Crystal & Space group & Functional & Result \\
\hline
KLi$_{2}$AsSe$_{4}$ & I$\bar{4}$2m & r2SCAN+rVV10 & normalized first moment of the occupied Se 4p projected density of states about the VBM -1.70 eV \\
K$_{2}$Cu$_{2}$NpTe$_{4}$ & C2/m & r2SCAN+rVV10 & normalized first moment of the occupied Np 5f projected density of states about the VBM -1.28 eV; Te 5s orbital occupancy per atom 1.7; normalized first moment of the occupied Te 5s projected density of states about the VBM -11.04 eV; Te 5p orbital occupancy per atom 4.7; normalized first moment of the occupied Te 5p projected density of states about the VBM -2.62 eV \\
YAuTe$_{2}$ & Ima2 & r2SCAN+rVV10 & normalized first moment of the occupied Te 5p projected density of states about the VBM -2.50 eV \\
Cs$_{5}$Ga$_{3}$Se$_{7}$ & C2/m & r2SCAN+rVV10 & normalized first moment of the occupied Se 4p projected density of states about the VBM -1.44 eV \\